Compound  Symmetry  Theory  Result
In3PAsSb  C2221  DFT-PBEsol  compression modulus 53 GPa
Ac2(CN2)S2  #12  DFT-r2SCAN  formation energy relative to the convex hull 0.0 meV per atom; E_coh 6.04 eV/atom; density 5.94 g cm⁻³; formation energy per atom including spin-orbit coupling -1.724 eV/atom